{"formula": "Cs3Np2Cl9", "sg": "#167", "xc": "r2SCAN+U", "energy above the convex hull [meV atom⁻¹]": 29, "ρ [g/cm³]": 4.12}
{"formula": "SrLaTa2O3N3", "sg": "#1", "xc": "r2SCAN", "remark": "signs depend on the cell's orientation", "EO coefficient r53 [pm/V]": -1.59, "EO coefficient r52 [pm/V]": 1.40, "EO coefficient r21 [pm/V]": 1.21, "EO coefficient r11 [pm/V]": -0.90, "EO coefficient r63 [pm/V]": 0.83, "EO coefficient r43 [pm/V]": 0.06}
{"formula": "W2FeB2", "sg": "#127", "xc": "r2SCAN", "density of states at the Fermi level with spin-orbit coupling [per eV per atom]": 0.35, "E_coh (SOC) [eV per atom]": 6.80}
{"formula": "Pt5B2", "sg": "C2/c", "xc": "r2SCAN", "shortest Pt–B bond length [Å]": 2.10}
{"formula": "LiTiNO", "sg": "#187", "xc": "r2SCAN", "heat of formation [eV per atom]": -2.2}
{"formula": "Mo4Se3Te5", "sg": "Cm", "xc": "GLLB-SC", "remark": "doubtful", "electron band mass [mₑ]": 0.61}
{"formula": "CoAuTe4", "sg": "P2/m", "xc": "r2SCAN+rVV10", "second-order elastic constant C44 [GPa]": 40.7, "second-order elastic constant C55 [GPa]": 26.3, "second-order elastic constant C66 [GPa]": 33.1, "second-order elastic constant C15 [GPa]": -4.6, "second-order elastic constant C25 [GPa]": 19.5, "second-order elastic constant C35 [GPa]": 3.9}
{"formula": "NaScGa2I6", "sg": "R3", "xc": "r2SCAN+rVV10", "Sc quadrupolar coupling constant C_Q (absolute value) [MHz]": 0.285, "highest ν_NQR(Sc) [MHz]": 0.061}